Computed values

| Compound | Symmetry | Method | Result |
|---|---|---|---|
| PbCe4S8 | C2/m, monoclinic | r²SCAN+rVV10 | density of states at the Fermi level with spin-orbit coupling 1.58 per eV per atom |
| Sc8CTe3S3 | R-3m, rhombohedral | DFT-r2SCAN | density of states at the Fermi level with spin-orbit coupling 0.47 per eV per atom |
| monoclinic BaIrO3 | C2/m, monoclinic | DFT-r2SCAN | density of states at the Fermi level with spin-orbit coupling 0.29 per eV per atom |
| ZrNi9Sn2 | P4/mmm | DFT-r2SCAN | density of states at the Fermi level with spin-orbit coupling 0.32 per eV per atom |
| Sr2AgSn5 | I4mm | DFT-r2SCAN | density of states at the Fermi level with spin-orbit coupling 0.48 per eV per atom |
| V12AuSi3 | Pmmm | DFT-r2SCAN | density of states at the Fermi level with spin-orbit coupling 1.15 per eV per atom |
| HoAuAl | Pnma | DFT-r2SCAN | density of states at the Fermi level with spin-orbit coupling 0.50 per eV per atom |
| V12FePt3 | Pmmm | DFT-r2SCAN | density of states at the Fermi level with spin-orbit coupling 0.86 per eV per atom; cohesive energy Ec including the spin-orbit interaction 5.13 eV per atom |
| La2CoSn2 | C2/m, monoclinic | DFT-r2SCAN | density of states at the Fermi level with spin-orbit coupling 0.32 per eV per atom |
| LaAuZn | P-6m2, hexagonal | DFT-r2SCAN | density of states at the Fermi level with spin-orbit coupling 0.73 per eV per atom |
| PdAg2Au4 | Cmmm, orthorhombic | DFT-r2SCAN | density of states at the Fermi level with spin-orbit coupling 0.33 per eV per atom |
| Mg5Pt2Bi2 | Cmce, orthorhombic | DFT-r2SCAN | density of states at the Fermi level with spin-orbit coupling 0.30 per eV per atom |
| U2N3 | Ia-3 | DFT-r2SCAN | density of states at the Fermi level with spin-orbit coupling 0.74 per eV per atom |
| Au6ZnSn2 | Cmmm, orthorhombic | DFT-r2SCAN | density of states at the Fermi level with spin-orbit coupling 0.38 per eV per atom |
| Ta3MoMn8 | P3m1 | DFT-r2SCAN | density of states at the Fermi level with spin-orbit coupling 0.65 per eV per atom |
| Hf3Zr2In3 | Pmmm, orthorhombic | DFT-r2SCAN | density of states at the Fermi level with spin-orbit coupling 0.83 per eV per atom |